Na5HfAs3 (P21/c) by r2SCAN meta-GGA -> electric field gradient Vzz at Hf 16.6 ×10²¹ V/m², electric field gradient asymmetry η at the hafnium nucleus 0.12, absolute value of the nuclear quadrupole coupling constant of hafnium 1351 MHz, highest NQR transition frequency for Hf 289 MHz
C17H19ClO (P-1) by HSE06 hybrid DFT -> calculated smallest direct band-gap energy Eg,dir 5.17 eV, calculated energy gap including spin-orbit interaction 5.12 eV
Ba3PdAl10O20 (C2/m), CB electrons by HSE06 + spin-orbit coupling (remark: The electrons are so heavy that they may hop rather than move in bands, which the calculation assumes) -> maximum PF/τ at 300 K 0.63 ×10¹⁰ W/(m K² s), maximum PF/τ at 600 K 0.44 ×10¹⁰ W/(m K² s), maximum PF/τ at 900 K 0.61 ×10¹⁰ W/(m K² s)
ordered Ga0.5Al0.5P (R3m), Si_Ga center by r2SCAN with HSE06 band edges -> (+1/0) CTL above the VBM 2.21 eV, (+1/0) CTL below the CBM 0.05 eV
PbTiO3 (C2/c), Ti_Pb center by r2SCAN with HSE06 band edges -> unpaired-electron count n_unp at a net charge of +2 0.00, unpaired-electron count n_unp at a net charge of +1 1, unpaired-electron count n_unp at a net charge of -1 1
Sr2LaMgIr (P4/mmm) by r2SCAN meta-GGA -> mean imaginary relative permittivity ε″ due to interband transitions in the 800–2500 nm range 27.7, average 700–1350 nm optical absorption per particle volume for a small spherical nanoparticle in water 7.0 μm² per μm³, average 400–700 nm optical absorption per particle volume for a small spherical nanoparticle in water 25.4 μm² per μm³
Bi5Ru2O12 (C2/m) by r2SCAN meta-GGA -> net magnetization 0.00 Bohr magnetons per atom
VCr3Ni12 (P4/mmm) by r2SCAN meta-GGA -> (ρλ)_max (worst transport axis) 19.9 ×10⁻¹⁶ Ω m², transport spin polarisation 27 %
C12H40As2Mn3N8S8 (P-1) by r2SCAN+rVV10 -> maximum spin moment within an atomic sphere 4.16 μ_B
Ag2GaSnS4 (I-4) by r2SCAN meta-GGA -> total spin mag. moment incl. SO coupling 0.93 μB per formula unit
Ba2CaTe3 (P-3m1) by HSE06 hybrid DFT -> calculated lowest direct band-gap energy E_dir 2.866 eV, reciprocal of the direction-averaged inverse hole effective mass 0.399 mₑ
AcRhSbO6 (P-31c) by r2SCAN meta-GGA -> E_coh 5.18 eV per atom, density 7.01 g/cm^3, ΔHf (incl. SOC) -2.002 eV per atom
PdF4 (Fdd2) by HSE06 hybrid DFT -> calculated band gap 2.98 eV
Y4PtGa3 (Pmm2) by r2SCAN meta-GGA -> density of states at the Fermi energy 0.80 per eV per atom
LiNiCr4Se8 (F-43m) by r2SCAN meta-GGA -> formation energy from the elements -0.81 eV per atom
MgB9N (R-3m) by r2SCAN meta-GGA -> r2SCAN band gap without spin-orbit coupling 1.89 eV